Computed values

r2SCAN gives Ca2NiAl4Sn2 [I4/mmm] a theoretical band gap of 0.00 eV.

r2SCAN gives Ge$_9$Sb$_3$Ti$_{20}$ [Pm, monoclinic] a theoretical band gap of 0.00 eV.